Task: estimate the r2SCAN+rVV10 result for CrSeS (P6_3mc, no. 186) (T/K = 600).
Answer: median speed (heat carriers along the worst direction) 1.2 km/s and median lifetime (heat carriers along the worst direction) 29 ps

Task: estimate the r2SCAN+rVV10 result for Ce3Pd3Bi4 (I-43d, no. 220).
Answer: density 10.3 g/cm³

Q: What does derived from Boltzmann transport at a constant relaxation time (r2SCAN's bands fitted to HSE06's, with spin-orbit coupling), and from Boltzmann transport with scattering in proportion to the density of states (r2SCAN's bands fitted to HSE06's, with spin-orbit coupling) give for HfTeSe (P2/m, no. 10) (temperature: 300, bands: hse06)?
A: The Seebeck coefficient without doping at 300 K on which both models agree is 71 μV/K.

Task: estimate the r2SCAN+U result for AgMnHF6 (P1).
Answer: mean spins with what they induce (Ag) 0.90 μB and mean spins with what they induce (Mn) 3.9 μB

Q: What does revPBE0 give for MgGa2Te4 (I-4, no. 82)?
A: The calculated smallest direct gap is 3.024 eV.

Task: estimate the r2SCAN result for YCu4Hg (F-43m, no. 216).
Answer: formation energy -0.25 eV per atom

Q: What does r2SCAN+rVV10 give for Tl2La2PaS6 (C2/m, no. 12)?
A: The hole mass (along b) is 23 m_e and the hole mass (at 3° from a) is 25 m_e.

Task: estimate the r2SCAN result for Ti2Fe2Ir2ZnAl (P-4m2).
Answer: site moments (Ir) 0.05 μB

Task: estimate the HSE06 result for K2HfSb2O6 (P-3m1, no. 164).
Answer: calculated band gap 3.97 eV

Task: estimate the r2SCAN shifted to the HSE06 gap result for NpO2Cl2 (Pnma, no. 62).
Answer: refractive index at long wavelengths 2.01, electronic permittivity 4.06, refractive index at 589 nm 2.13, birefringence at long wavelengths 0.286, birefringence at 589 nm 0.428 and onset of direct absorption at 1 per μm 2.73 eV

Q: What does r2SCAN give for ScMo3B8 (P6/mmm)?
A: The density is 6.52 g/cm³, the energy above competing phases is 91 meV/atom, the cohesive energy is 6.39 eV/atom and the states at Fermi level is 0.31 per eV per atom.

Task: estimate the r2SCAN+rVV10 with HSE06 band edges result for the cubic BaF2(110)/orthorhombic Zn2SnO4(100) [spinel (110)] interface.
Answer: valence offset (film less substrate) -3.21 eV and conduction offset (film less substrate) 2.81 eV

Q: What does sX-LDA give for a sheet of MnPtSe4 (C2/m) (1 layer) (remark: not the ground state)?
A: The calculated band gap is 0.00 eV.

Q: What does r2SCAN give for Rb2Pb2STe2 (C2/m)?
A: The density is 4.966 g/cm³, the mean distance to the nearest neighbour is 3.026 Å, the lattice constant a is 16.33 Å, the lattice constant b is 4.951 Å, the lattice constant c is 8.426 Å and the β of the conventional cell is 121.0 °.

Task: estimate the r2SCAN result for B19 MoRh (Pmma) (at 600 K).
Answer: frequency below which heat is carried (50%) 142 cm-1 and frequency below which heat is carried (90%) 189 cm-1

Task: estimate the r2SCAN result for Ba2Au5Ga2 (P4/mmm, no. 123).
Answer: formation energy -0.56 eV per atom

Q: What does r2SCAN give for LaRuZnGa2 (P4/mmm, no. 123)?
A: The states at the Fermi level is 0.53 per eV per atom.

Task: estimate the r2SCAN result for BaCaZn2 (Amm2, no. 38).
Answer: resistivity times mean free path along worst axis 73.0 ×10⁻¹⁶ Ω m² and spin polarisation of current 4 %

Q: What does HSE06 give for Cs2K2PdPtC4 (P4_12_12, no. 92)?
A: The calculated band gap is 2.13 eV.

Task: estimate the r2SCAN result for YOsB4 (Pbam, no. 55).
Answer: states at the Fermi level per eV per atom of its element (Y 4d) 0.14, states at the Fermi level per eV per atom of its element (Os 5d) 0.35 and states at the Fermi level per eV per atom of its element (B 2p) 0.072

Q: What does r2SCAN+U give for La2ZnCoO6 (R-3, no. 148)?
A: The mean on site force constant (La) is 165 N/m, the mean on site force constant (Zn) is 173 N/m, the mean on site force constant (Co) is 496 N/m and the mean on site force constant (O) is 161 N/m.

Task: estimate the r2SCAN result for Ca2Ta2O7 (C2/m, no. 12).
Answer: elastic constant (C44) 37.5 GPa, elastic constant (C55) 44.7 GPa, elastic constant (C66) 32.3 GPa, elastic constant (C15) -17.0 GPa, elastic constant (C25) 16.8 GPa and elastic constant (C35) -2.4 GPa

Task: estimate the r2SCAN result for L11 CoPt.
Answer: net magnetic moment 1.12 μB per atom
In experiments on CoPt (CuAu type, P4/mmm), the saturation moment per atom is 1 μB (0 K, ordered state).

Q: What does r2SCAN give for Mn (P4132)?
A: The unscreened plasma energy of free electrons is 0.94 eV, the lowest plasmon is 12.53 eV, the sunlight absorbed by an opaque piece is 45 %, the daylight through a 10 nm film is 22 % and the mean interband ε2 from 800 to 2500 nm is 41.

Q: What does r2SCAN+rVV10 give for Ba2PdGa (R3m, no. 160)?
A: The density is 4.92 g/cm³.

Task: estimate the HSE06 result for Si on Al's site in Cu2GaAlSe4 (I-42m).
Answer: transition level above valence band (+1/0) 1.35 eV and transition level below conduction band (+1/0) 0.02 eV

Q: What does r2SCAN give for Li4AmSb2 (R-3m)?
A: The states at the Fermi level is 0.12 per eV per atom.

Q: What does HSE06 give for Li2Pb3Cl8 (C2/m, no. 12)?
A: The calculated band gap is 4.33 eV.

Task: estimate the a dielectric-dependent hybrid + SOC result for the β-AlInxGa1−xO3 (x = 0.25)/β-(AlxIn1−x)2O3 (x = 0.75) heterojunction, pseudomorphic on β-Ga2O3(010) (remark: this method failed a lab check: barrier for holes).
Answer: hole barrier from the first layer into the second 0.159 eV

Q: What does HSE06 give for W on Hf's site next to Y on Hf's site in HfZrO4 (Pc) (an ordered alloy) (remark: some electrons of W_Hf–Y_Hf(-5) may be the host's own; W_Hf–Y_Hf(-5) may not be converged)?
A: The net spin moment (charge -5) is 0 μB.

Q: What does r2SCAN give for SrRhPt2Ga4 (R-3m, no. 166)?
A: The elastic constant (C11) is 193 GPa, the elastic constant (C12) is 92.4 GPa, the elastic constant (C13) is 48.8 GPa, the elastic constant (C33) is 106 GPa, the elastic constant (C44) is 33.2 GPa and the elastic constant (C14) is -28.3 GPa.

Q: What does r2SCAN give for Sc2VO4(AsO4) (I-4m2) (at 600 K)?
A: The lattice thermal conductivity is 2.6 W/(m K), the isotopically pure lattice thermal conductivity is 2.6 W/(m K), the lattice thermal conductivity in 100 nm grains is 2.4 W/(m K), the lattice thermal diffusivity is 0.81 mm²/s, the isochoric heat capacity is 3.22 MJ/(m³ K) and the heat capacity weighted anharmonic linewidth percent of frequency is 6.1.